orthorhombic K<sub>2</sub>TiP<sub>2</sub> in Ibam, no. 72 | PBE | unit cell volume: 595.0 Å³ | number of atoms in the cell: 20 | volume per atom: 29.75 Å³
orthorhombic In<sub>3</sub>AsSb<sub>2</sub> in Cmc2<sub>1</sub>, no. 36 | PBE | volume of the unit cell: 668.5 Å³ | number of atoms in the cell: 24 | volume per atom: 27.85 Å³
hexagonal YScCSe in P6<sub>3</sub>mc, no. 186 | PET-OMAD-S (machine-learned potential) | unit cell volume: 141.9 Å³ | number of atoms in the cell: 8
rhombohedral ordered Hf<sub>0.5</sub>Zr<sub>0.5</sub>Se<sub>2</sub> in R-3m, no. 166 | PBE | volume of the unit cell (hexagonal axes): 408.8 Å³ | number of atoms in the cell: 18
Hf2Pt6C in Fm-3m | PBEsol | conventional cell volume: 547.6 Å³ | number of atoms in the cell: 36 | volume per atom: 15.21 Å³
Ba1 F6 Sn1 in R-3, rhombohedral | r2SCAN | unit-cell volume (hexagonal axes): 350.9 Å³ | number of atoms in the cell: 24
cubic rubidium hexaiodoplatinate | r2SCAN | conventional cell volume (Z = 4): 1472 Å³
trigonal germanium monosulfide (GeS) in P3m1, no. 156 | r2SCAN+rVV10 (remark: doubtful: it relaxed to a cell whose proportions differ from the given one's by over 8%) | unit cell volume (Z = 1): 47.46 Å³
cubic Ti<sub>3</sub>PbB in Pm-3m, no. 221 | PET-OMat-S (machine-learned potential) | volume of the unit cell (5 atoms): 82.44 Å³
tetragonal PrFe<sub>2</sub>GaBi in I4mm, no. 107 | SevenNet-l3i5 (machine-learned potential) (remark: doubtful: it relaxed to a cell whose proportions differ from the given one's by over 8%) | cell volume (10 atoms): 203.2 Å³
InAuO in Cmme | r2SCAN | volume of the conventional unit cell: 244.0 Å³ | number of formula units Z: 4
orthorhombic SrIn<sub>2</sub>Se<sub>4</sub> in Cccm, no. 66 | rSCAN | volume of the unit cell: 833.7 Å³ | number of atoms in the cell: 28 | volume per atom: 29.78 Å³
Ge3SSeTe4 in P3m1 | rev-vdW-DF2 | volume of the conventional unit cell: 242.9 Å³ | number of atoms in the cell: 9 | volume per atom: 26.99 Å³
monoclinic ordered Ba<sub>0.5</sub>Ca<sub>0.5</sub>Cd<sub>2</sub>Sb<sub>2</sub> in P2/m, no. 10 | PET-OMat-S (machine-learned potential) | unit-cell volume: 316.6 Å³ | number of atoms in the cell: 10
K2ThSb2 in P-3m1 | PET-OMat-S (machine-learned potential) | volume of the conventional unit cell (Z = 1): 194.5 Å³
rhombohedral Mg<sub>5</sub>S<sub>4</sub>Se in R3m, no. 160 | vdW-DF-cx | volume of the conventional unit cell (hexagonal axes): 723.5 Å³ | number of formula units Z: 3
monoclinic Hf<sub>2</sub>SSe<sub>3</sub> in C2, no. 5 | PBE | conventional cell volume: 803.5 Å³ | number of formula units Z: 4
trigonal Sr<sub>3</sub>Ta<sub>2</sub>TiO<sub>9</sub> in P-3m1, no. 164 | TM | unit cell volume: 193.0 Å³ | number of formula units Z: 1
tetragonal Au<sub>4</sub>Cu in I4/mmm, no. 139 | r2SCAN | cell volume (Z = 2): 163.4 Å³
orthorhombic Cd<sub>4</sub>ZnSTe<sub>4</sub> in Imm2, no. 44 | Stillinger-Weber (force field) | cell volume: 617.3 Å³ | number of formula units Z: 2
Ruddlesden-Popper Ba<sub>2</sub>ZrO<sub>4</sub> | PBEsol | conventional cell volume (Z = 2): 232.0 Å³
hexagonal NbMoTe<sub>4</sub> in P-6m2, no. 187 | rVV10 | unit-cell volume: 163.0 Å³ | number of atoms in the cell: 6 | volume per atom: 27.17 Å³
W2N3 in P63/mmc | vdW-DF-cx | unit cell volume: 111.6 Å³ | number of atoms in the cell: 10
Ti in R-3m | PBEsol | cell volume V (hexagonal axes): 150.5 Å³ | number of atoms in the cell: 9
rhombohedral SnCdSeTe in R3m, no. 160 | rVV10 | unit cell volume (hexagonal axes): 688.5 Å³ | number of atoms in the cell: 24 | volume per atom: 28.69 Å³
tetragonal Sr<sub>8</sub>Fe<sub>8</sub>O<sub>23</sub> | r2SCAN+U | cell volume V (78 atoms): 920.4 Å³
monoclinic WMo<sub>5</sub> in C2/m, no. 12 | r2SCAN | unit cell volume (Z = 2): 188.3 Å³
orthorhombic Sr<sub>2</sub>Ga<sub>5</sub>Ge in Cmcm, no. 63 | r2SCAN | cell volume: 721.6 Å³ | number of atoms in the cell: 32
PdGeS4 in P2/m | LDA | volume of the unit cell (Z = 1): 111.6 Å³ | volume per atom: 18.61 Å³
KBiCuBr5 in C2/c | r2SCAN+rVV10 | volume of the conventional unit cell: 1041 Å³ | number of atoms in the cell: 32
monoclinic ordered LiIn<sub>0.5</sub>Ga<sub>0.5</sub>Se<sub>2</sub> in Pm, no. 6 | MACE-MPA-0+D3(BJ) (machine-learned potential) | unit cell volume (8 atoms): 193.7 Å³ | volume per atom: 24.22 Å³
tetragonal CaCdGe<sub>2</sub>As<sub>4</sub> in I-4, no. 82 | r2SCAN | unit cell volume: 423.5 Å³ | number of formula units Z: 2